Calculations on interstitial H in 2H-YCuO2 [P63/mmc] with r2SCAN with HSE06 band edges yield an emission width at 300 K (hole capture at charge -1) of 0.46 eV.
Calculations on YCo₃B₂ [P6/mmm] with PBEsol+DMFT yield a largest lasting moment of a d shell in the paramagnet of 0.133 μB, a largest instantaneous moment of a d shell of 1.419 μB and a mass enhancement of the quasiparticles of 1.326.
With r2SCAN+U+rVV10, we obtain for MgMn₂Br₆ [C2/m] a gap slope with pressure of -72.1 meV/GPa, a calculated gap slope with log volume of 1.39 eV, a calculated least direct gap slope with log volume of 1.29 eV, a log moment slope with log volume of 0.01 and a hydrostatic bulk modulus of 19.2 GPa.
Calculations on Ba3CaO4 [Cmmm] with PBEsol+D3 yield a formation energy of -2.86 eV/atom.
With DFT-r2SCAN, we obtain for Zn2GeTe4 [I-4] a lowest optical phonon at the zone centre (negative if imaginary) of 57.64 cm⁻¹.
With DFT-r2SCAN, we obtain for LaTaVGe₂ [I-4m2] a states at the Fermi level of 0.47 per eV per atom.
Calculations on C on Sb's site in half-Heusler NbRuSb [F-43m] with r2SCAN with HSE06 band edges yield a transition level above valence band (+1/0) of 0.41 eV, a transition level below conduction band (+1/0) of 0.61 eV, a transition level above valence band (0/-1) of 0.47 eV and a transition level below conduction band (0/-1) of 0.55 eV.
Calculations on Fe₅Ru₄Si₃ [Imm2] with DFT-r2SCAN yield a magnetic moment of 1.23 μB/atom.
With PET-OMat-S (machine-learned potential), we obtain for Ti₆Cu₄In₅Pb [Amm2] a highest zone-centre vibration of the computed cell of 234.1 cm⁻¹.
With DFT-r2SCAN, we obtain for Ni2Ge [P63/mmc] (-0.8% uniaxial strain along [11-20]) a density of states within about 0.2 eV of the Fermi level of 0.582 states/eV per atom, an energy relative to the unstrained cell of 0.358 meV/atom and a uniaxial stress, positive in tension of -1.093 GPa.
Calculations on Y₂SiO₄Se [Pbcm] with DFT-r2SCAN yield an electron Frohlich coupling of 4.14, an electron polaron binding of 195 meV, a hole Frohlich coupling of 4.13, a hole polaron binding of 200 meV and a mean longitudinal polar phonon of 45 meV.
Calculations on Ni₂Bi₃ [R-3c] with DFT-r2SCAN yield an absorption of a small sphere in water (400 to 700 nm) of 12 μm²/μm³ and an absorption of a small sphere in water (700 to 1350 nm) of 3.5 μm²/μm³.
With DFT-r2SCAN, we obtain for Hf3NiAu2Zn3 [P-62m] a permittivity at 633 nm (ε1) of 2.1 and a permittivity at 633 nm (ε2) of 26.
With DFT-r2SCAN, we obtain for SrPbO₃ [R-3] a lowest optical phonon at the zone centre (negative if imaginary) of 100.5 cm⁻¹, a mean electronic relative permittivity of 4.335, a long-wavelength refractive index (mean over directions) of 2.082 and a birefringence (extraordinary less ordinary index) of -0.194.
Calculations on Fe3Ir [P63/mmc] (-1.5% biaxial strain in the (0001) plane) with vdW-DF-cx yield a density of states within about 0.2 eV of the Fermi level of 1.183 states/eV per atom.
With DFT (LDA), we obtain for Ge-site As (next to 2 Ge and 6 Sc) in ScGe₂ [Cmcm] (1 of 36 replaced) (remark: doubtful) a density of states within about 0.4 eV of the Fermi level of 0.394 states/eV per atom.
Calculations on an O interstitial in Sr₃W₂O₉ [C2/c] with r2SCAN with HSE06 band edges yield a zero phonon line (hole capture at charge -1) of 2.22 eV and a relaxation energy (hole capture at charge -1) of 1.77 eV.
Calculations on a C interstitial in TaO glass (atomic ratio Ta:O = 28.6:71.4) (mean across sites) with DFT-HSE06 (remark: this method missed its lab check; a learned potential made the glass; often inside a band) yield a vertical level above valence band (charge +2 to +3) of -0.14 eV and a vertical level below conduction band (charge +2 to +3) of 4.98 eV.
Calculations on a vacant O site in BaSi₂O₅ [C2/c] (4e site (0, 0.77, 0.25)) with r2SCAN with HSE06 band edges (remark: further charges may be stable) yield a transition level above valence band (+2/0) of 3.69 eV and a transition level below conduction band (+2/0) of 2.88 eV.
Calculations on ScCoBC [Pm] (Pm-type order, 100% pairs of dissimilar atoms) with MACE-MPA-0 (machine-learned potential) yield a formation energy of -0.41 eV/atom.
Calculations on IrCl₆F₂ [P2₁/c] with r2SCAN+rVV10 yield an energy above hull of 54 meV/atom, a cohesive energy of 2.61 eV/atom, a density of 3.79 g/cm³, a formation energy with spin-orbit coupling of -0.705 eV/atom and a cohesive energy with spin-orbit coupling of 2.51 eV/atom.
With DFT-PBEsol, we obtain for Pb₃GeO₆ [R-3] a lowest optical phonon at the zone centre (negative if imaginary) of 77.56 cm⁻¹.
With DFT-HSE06, we obtain for the complex formed by a H interstitial and Al-site Ge in alpha-Al₂O₃ (remark: some electrons of Ge_Al(-3) may be the host's own) a binding energy (positive if they attract) (Fermi level at the conduction band's bottom) of 0.15 eV.
Calculations on ScGa₂AlO₆ [C2/c] with DFT-r2SCAN yield an energy above hull of 36 meV/atom, a cohesive energy of 5.83 eV/atom and a density of 4.75 g/cm³.